{"formula": "monoclinic HfO2", "sg": "P21/c", "case": "barium–lithium complex (Ba_{Hf}–Li_{i})", "xc": "r²SCAN", "metastable transition level above valence band (0/-1) [eV]": 0.73}
{"formula": "LaZnAl2Si", "sg": "I4mm", "xc": "r²SCAN", "superconducting gap [meV]": 0.29, "gap spread [%]": 28, "London penetration depth [nm]": 50, "coherence length [nm]": 290, "Sommerfeld coefficient with phonon enhancement [mJ/(K² mol of formula units)]": 8.6, "states of both spins at Fermi level [per eV per atom]": 0.48}
{"formula": "Ti2FePd", "sg": "P4/mmm", "xc": "r²SCAN", "interband ε2 (0.5 eV)": 90, "interband ε2 (0.75 eV)": 60, "interband ε2 (1 eV)": 40, "interband ε2 (1.25 eV)": 26, "interband ε2 (1.5 eV)": 18, "interband ε2 (2 eV)": 18}
{"formula": "C12H21BrO3", "sg": "P-1", "xc": "r2SCAN+rVV10", "energy above hull [meV/atom]": 113, "cohesive energy [eV/atom]": 4.40, "density [g/cm³]": 1.56}
{"formula": "AgInF4", "sg": "P21/c", "xc": "r²SCAN", "vibrational free energy (50 K) [meV/atom]": 40, "vibrational free energy (100 K) [meV/atom]": 35, "vibrational free energy (200 K) [meV/atom]": 16, "vibrational free energy (298 K) [meV/atom]": -13, "vibrational free energy (600 K) [meV/atom]": -143, "vibrational free energy (1000 K) [meV/atom]": -373}
{"formula": "Ni2CoSn", "sg": "F-43m", "xc": "PBEsol+DMFT", "largest lasting moment of a d shell in the paramagnet [μB]": 0.555, "largest instantaneous moment of a d shell [μB]": 1.452, "mass enhancement of the quasiparticles": 1.868}
{"formula": "Cu4Si", "sg": "I4/m", "xc": "r²SCAN", "reflectance (450 nm) [%]": 52, "reflectance (550 nm) [%]": 48, "reflectance (633 nm) [%]": 69, "reflectance (650 nm) [%]": 74}
{"formula": "Be2SSe", "sg": "I-42d", "xc": "PET-OMat-S (machine-learned potential)", "volume [Å³/atom]": 15.9}
{"formula": "YNbO4", "sg": "Cmc21", "xc": "GGA-PBEsol", "lowest optical phonon at the zone centre (negative if imaginary) [cm⁻¹]": 75.80, "mean electronic relative permittivity": 5.190, "long-wavelength refractive index (mean over directions)": 2.278}
{"formula": "Pt2Te3", "sg": "R-3m", "xc": "rev-vdW-DF2", "net moment [μB/atom]": 0.00}
{"formula": "Fr5AuPoO2", "sg": "P4/mmm", "xc": "r2SCAN+rVV10", "nearest neighbours (Au–O) [Å]": 2.00, "nearest neighbours (Fr–O) [Å]": 2.94, "nearest neighbours (Fr–Po) [Å]": 4.08}
{"formula": "CaCu4As2", "sg": "R-3m", "xc": "r²SCAN", "shear modulus [GPa]": 22.0, "Young's modulus [GPa]": 61.0, "Poisson ratio": 0.39, "density [g/cm³]": 6.65, "hydrostatic bulk modulus [GPa]": 88.3, "universal anisotropy index": 41}
{"formula": "orthorhombic NdGaO3", "xc": "r²SCAN", "energy of formation [eV/atom]": -2.93}
{"formula": "Ti4PdAg3", "sg": "P4/mmm", "xc": "r²SCAN", "density [g/cm³]": 7.871, "mean distance to the nearest neighbour [Å]": 2.783, "lattice constant a [Å]": 2.793, "lattice constant c [Å]": 16.80, "mean distance from the Ti site to its first shell of neighbours [Å]": 2.937}
{"formula": "Fe3Sb2O4Br4", "sg": "Cmce", "xc": "r2SCAN+U+rVV10", "electron mass within layers [m_e]": 0.81, "electron density of states mass [m_e]": 2.4, "effective density of conduction states at 300 K [per cm³]": 9.2e+19, "distance to the next conduction band of its spin [eV]": 0.05, "hole mass [m_e]": 42, "hole mass within layers [m_e]": 36}
{"formula": "Ti6O(10-11) on TlF(100)", "xc": "r2SCAN+rVV10", "remark": "this method failed a lab check: work of separation", "work of separation [J/m²]": 1.59}
{"formula": "β-AlGa0.75In0.25O3/β-AlGaO3 grown on β-Ga2O3(−201)", "xc": "a dielectric-dependent hybrid + SOC", "remark": "this method failed a lab check: barrier for holes", "hole barrier from the first layer into the second [eV]": 0.149}
{"formula": "Nb5Si2", "sg": "P-1", "xc": "r²SCAN", "calculated band gap [eV]": 0.00}
{"formula": "corundum (Al2O3)", "case": "gallium–vacancy complex (Ga_{Al}–V_{O})", "xc": "HSE", "binding energy (positive if they attract) (Ga_Al(0) + v_O(+2) → Ga_Al–v_O(+2)) [eV]": 0.23, "binding energy (positive if they attract) (Ga_Al(0) + v_O(0) → Ga_Al–v_O(0)) [eV]": 1.29, "binding energy (positive if they attract) (Ga_Al(-1) + v_O(0) → Ga_Al–v_O(-1)) [eV]": 1.92}
{"formula": "Sc0.125La0.875VO4", "sg": "I41/amd", "case": "disordered solid solution", "xc": "HSE", "calculated band gap with spin-orbit coupling [eV]": 4.48, "calculated gap bowing [eV]": 0.65}
{"formula": "chalcopyrite CuInSe2", "observed": "band gap = 1.01 eV", "xc": "HSE", "calculated least direct gap [eV]": 0.77}
{"formula": "La3Rh8Sn", "sg": "R3m", "xc": "r²SCAN", "unscreened plasma energy of free electrons [eV]": 3.09, "least unscreened plasma energy over polarisations [eV]": 2.76, "lowest plasmon [eV]": 10.79, "plasmonic quality −ε1/ε2 at 633 nm": 0.43, "sunlight absorbed by an opaque piece [%]": 36, "daylight through a 10 nm film [%]": 22}
{"formula": "Ba3MoN3", "sg": "P63/m", "xc": "r²SCAN", "free path beyond which half of the heat is carried at 300 K by the Boltzmann equation in r2SCAN [nm]": 58.3, "share of the heat-carrying phonons' scattering that is by four-phonon collisions at 300 K by the Boltzmann equation in r2SCAN [%]": 8.5}
{"formula": "Mg5CrAs4", "sg": "P21/c", "xc": "r2SCAN+rVV10", "density [g/cm³]": 3.82, "energy above competing phases [meV/atom]": 103, "cohesive energy [eV/atom]": 3.11}